Computed values

| Formula | Symmetry | Functional | Result |
|---|---|---|---|
| TaIrRh | P6$_3$/mmc | DFT-PBEsol | unit-cell volume (6 atoms) 89.97 Å³; volume per atom 14.99 Å³ |
| orthorhombic barium metaplumbate | - | DFT-PBE | unit-cell volume 328.5 Å³; number of atoms in the cell 20 |
| CdSn$_5$Se$_6$ | Cmm2 | rev-vdW-DF2 | unit-cell volume 660.0 Å³; number of atoms in the cell 24 |
| TlAgHgSe$_3$ | Cm | r2SCAN+rVV10 | unit-cell volume (12 atoms) 346.0 Å³ |
| Ti$_5$MoCu$_2$ | I4/mmm | DFT-PBEsol | unit-cell volume (16 atoms) 238.1 Å³ |
| Pb$_2$TaNbO$_7$ | Amm2 | SevenNet-l3i5 (machine-learned potential) | unit-cell volume 644.9 Å³; number of formula units Z 4 |
| Mg$_2$HfZrO$_6$ | R3 | DFT (r2SCAN) | unit-cell volume (hexagonal axes, 30 atoms) 342.9 Å³ |
| ZrMnFe | Amm2 | DFT (r2SCAN) | unit-cell volume (24 atoms) 374.6 Å³ |
| ZnV$_3$O$_8$ | Iba2 | r2SCAN+U | unit-cell volume (Z = 8) 1183 Å³; volume per atom 12.32 Å³ |
| sodium tetrathiovanadate | P$\bar{4}$2$_1$c | r2SCAN+rVV10 | unit-cell volume 341.9 Å³; number of atoms in the cell 16 |
| TiPdCuIn | F-43m | OFR2 | unit-cell volume 247.7 Å³; number of atoms in the cell 16; volume per atom 15.48 Å³ |
| CaSrZr2O6 | Amm2 | rigid-ion Morse (force field) | unit-cell volume 285.1 Å³; number of formula units Z 2; volume per atom 14.26 Å³ |
| cuprous oxide | Pn$\bar{3}$m | DFT (LDA) | unit-cell volume 73.13 Å³; number of atoms in the cell 6 |
| Rh4CoAl5 | P4/mmm | SevenNet-0 (machine-learned potential) | unit-cell volume (Z = 1) 132.0 Å³ |
| HfZrRu$_2$As$_2$ | P$\bar{4}$m2 | DFT-PBEsol | unit-cell volume (6 atoms) 109.8 Å³; volume per atom 18.29 Å³ |
| Bi$_2$Cr$_2$Mn$_2$O$_9$ | Pbam | PBE+U | unit-cell volume 452.1 Å³; number of formula units Z 2 |
| Y$_3$PdZn$_2$ | P4/mmm | DFT (r2SCAN) | unit-cell volume (6 atoms) 133.0 Å³ |
| ScSnSbTe$_4$ | Cm | r2SCAN+rVV10 | unit-cell volume (14 atoms) 441.1 Å³; volume per atom 31.50 Å³ |
| CoAg | P$\bar{6}$m2 | PET-OMat-S (machine-learned potential) | unit-cell volume 29.10 Å³; number of atoms in the cell 2; volume per atom 14.55 Å³ |
| barium magnesium fluoride | Pmn2$_1$ | DFT-PBE | unit-cell volume (Z = 2) 186.3 Å³ |
| CdHgSe$_2$ | P$\bar{4}$m2 | PBE+D3(BJ) | unit-cell volume 117.3 Å³; number of formula units Z 1 |
| Cs$_3$In$_3$P$_2$ | R$\bar{3}$m | DFT (r2SCAN) | unit-cell volume (hexagonal axes) 809.5 Å³; number of atoms in the cell 24 |
| MnPd$_2$Au$_3$Ni$_6$ | Pmm2 | MACE-MPA-0 (machine-learned potential) | unit-cell volume 166.4 Å³; number of atoms in the cell 12; volume per atom 13.87 Å³ |
| ZrVSi4 | F222 | DFT-PBEsol | unit-cell volume 344.9 Å³; number of atoms in the cell 24; volume per atom 14.37 Å³ |
| CuIr | P$\bar{6}$m2 | PET-OMAD-S (machine-learned potential) | unit-cell volume (Z = 1) 25.93 Å³; volume per atom 12.96 Å³ |
| ZnPdGaO$_4$ | C2/m | DFT (r2SCAN) | unit-cell volume (28 atoms) 307.4 Å³; volume per atom 10.98 Å³ |
| C$_{18}$H$_4$N$_2$O$_4$ | P2$_1$/c | r2SCAN+rVV10 | unit-cell volume 642.9 Å³; number of formula units Z 2 |
| TiO2 | Fd-3m | MACE-MPA-0 (machine-learned potential) | unit-cell volume 596.9 Å³; number of atoms in the cell 24 |
| In$_2$B$_2$SbP$_3$ | Fmm2 | DFT-PBEsol | unit-cell volume 611.7 Å³; number of atoms in the cell 32; volume per atom 19.12 Å³ |
| ZrNBr | Pmmn | DFT-PBE | unit-cell volume (6 atoms) 147.8 Å³; volume per atom 24.64 Å³ |
| Sc$_3$Ti$_2$Ge$_3$ | P6$_3$/mcm | DFT (r2SCAN) | unit-cell volume (16 atoms) 294.2 Å³; volume per atom 18.39 Å³ |
| Pd4Zn3Ag2 | Immm | PET-MAD-S 1.6 (machine-learned potential) | unit-cell volume 267.3 Å³; number of formula units Z 2 |